## tetragonal BaCuIn3 (space group I4mm, No. 107)
r2SCAN meta-GGA results
heat of formation: -0.42 eV/atom

## monoclinic Ag2HfSSe2 (space group C2/m, No. 12)
DFT (PBEsol) results
heat of formation: -0.69 eV/atom

## CaLa2Mg (space group P4/mmm)
r2SCAN meta-GGA results
heat of formation: -0.02 eV/atom

## cubic SrAg4Bi (space group F-43m, No. 216)
r2SCAN meta-GGA results
heat of formation: -0.25 eV/atom

## ZrTi2Nb (space group P-3m1)
r2SCAN meta-GGA results
heat of formation: 0.08 eV/atom

## hexagonal La7Ga3 (space group P63mc, No. 186)
r2SCAN meta-GGA results
heat of formation: -0.42 eV/atom

## orthorhombic ordered Al0.75In0.25P0.25As0.25Sb0.5 (space group Amm2, No. 38)
r2SCAN meta-GGA results
heat of formation: -0.36 eV/atom

## tetragonal Pr2NiO4 (space group I4/mmm, No. 139)
r2SCAN+U results
heat of formation: -2.93 eV/atom

## cubic RbWO3 (space group Pm-3m, No. 221)
r2SCAN+rVV10 results
heat of formation: -2.29 eV/atom

## Ga4PAs2Sb (space group I-4)
optB88-vdW results
remark: doubtful: it includes the strain energy of another functional's geometry
heat of formation: -0.28 eV/atom

## tetragonal NaGaS2 (space group I-42d, No. 122)
r2SCAN meta-GGA results
heat of formation: -1.13 eV/atom

## monoclinic Ba2Bi2O2S3 (space group C2/m, No. 12)
optB86b-vdW results
remark: doubtful: it includes the strain energy of another functional's geometry
heat of formation: -1.73 eV/atom